r2SCAN gives Nb2Re (I4/mmm) a volume of 17 Å³/atom.
r2SCAN shifted to the HSE06 gap gives RaCuCmO2(BO3) (P4bm) an index of refraction at 589 nm for light polarized perpendicular to the c-axis of 2.29 and a refractive index along the c axis at 589 nm of 1.92.
r2SCAN+rVV10 gives amorphous Ge–Se–S (27 at.% Ge, 48 at.% Se and 25 at.% S) (remark: a learned potential made the glass) a density ρ of 3.574 g cm⁻³, an elastic modulus (E) of 12.068 GPa, an average atomic coordination of 2.547, an average bond length d_avg of 2.320 Å and an energy of formation of -0.179 eV atom⁻¹.
r2SCAN gives Ca2GaNbO6 (P2_1/c) (at 600 K) a cutoff frequency for 50% of the phonon heat transport of 88 cm-1 and a cutoff frequency for 90% of the phonon heat transport of 278 cm-1.
HSE06 gives SrHBr (P4/nmm) a calculated smallest valence-to-conduction band separation at the same k-point of 4.86 eV and a calculated band gap in the presence of spin-orbit coupling of 4.83 eV.
r2SCAN+rVV10 with HSE06 band edges gives Pm-3m ScAl3(100) on P42/mnm ZnF2(110) (remark: this method failed a lab check: a barrier's change between two metals on one substrate) an n-SBH of 1.18 eV and a p-SBH of 4.97 eV.
r2SCAN gives a neutral native carbon interstitial (C_i) in Zr2Nb2C3 (R3m) (28-atom cell) a maximum host-atom displacement of 0.077 Å.
r2SCAN gives the MoIr/InP(100) metal-semiconductor junction a γ_int of 0.77 J m-2.
r2SCAN gives Ti2CrIr (P4/mmm) a titanium site moment of -0.36 μ_B, a chromium site moment of 1.63 μ_B and an iridium site moment of 0.08 μ_B.
r2SCAN gives Ba8Ga2Sn (C2/m) a net spin moment μS from a spin-orbit calculation of 1.91 μB per formula unit.
HSE06 + SOC gives n-type carriers in Sr(ClO4)2·4H2O (P-1) a maximum PF/τ at 300 K of 3.1 ×10¹⁰ W/(m K² s), a maximum PF/τ at 600 K of 8.6 ×10¹⁰ W/(m K² s) and a maximum PF/τ at 900 K of 16 ×10¹⁰ W/(m K² s).
HSE06 + SOC gives hole transport in Sr3(BO3)As (P6_3/mmc) a maximum PF/τ at 300 K of 28 ×10¹⁰ W/(m K² s) and a maximum PF/τ at 600 K of 37 ×10¹⁰ W/(m K² s).
r2SCAN+rVV10 gives amorphous Ge–As–Se (47 at.% Ge, 8 at.% As and 45 at.% Se) (remark: a learned potential made the glass) a site-averaged As Born charge of -0.63 e, a site-averaged Ge Born charge of 1.98 e and a site-averaged Se Born charge of -1.94 e.
r2SCAN predicts that Ta3V2Mo (Cmmm) has a volume of 16 Å³/atom.
r2SCAN predicts that Tb3GaO6 (Cmc2_1) has a mean vibrational wavenumber of the Tb sublattice of 145 cm-1, a mean vibrational wavenumber of the Ga sublattice of 252 cm-1 and a mean vibrational wavenumber of the O sublattice of 427 cm-1.
r2SCAN+rVV10 predicts that C8H9F2N3O4 (P21) has an average Bader volume per C atom of 6.1 Å^3, an average Bader volume per H atom of 5.0 Å^3, an average Bader volume per O atom of 16.1 Å^3, an average Bader volume per N atom of 12.2 Å^3 and an average Bader volume per F atom of 14.5 Å^3.